Simulation summary

| Formula | Space group | Case | Theory | Frequency at which the normalised accumulated lattice thermal conductivity for 100 nm crystallites reaches 50% [cm^-1] | Frequency at which the normalised accumulated lattice thermal conductivity for 100 nm crystallites reaches 90% [cm^-1] |
|---|---|---|---|---|---|
| triclinic Mn5O9F | P1, triclinic | at T = 600 K | r²SCAN+U+rVV10 | 124 | 262 |